Calculated properties

Calculations on cubic Sr2Si with PBEsol on HSE06 bands + spin-orbit coupling yield an electron mobility at 300 K (mean over directions) of 57.39 cm²/(V s) and a hole mobility at 300 K (mean over directions) of 17.29 cm²/(V s).

Calculations on interstitial H in PdSeO4 (space group C2/c) with r2SCAN, against HSE06's band edges yield a defect's donor level, below the conduction-band bottom of 2.16 eV, an interstitial hydrogen's acceptor level above the valence-band top of 3.31 eV and a defect's deepest level, from the nearer band edge of 1.14 eV.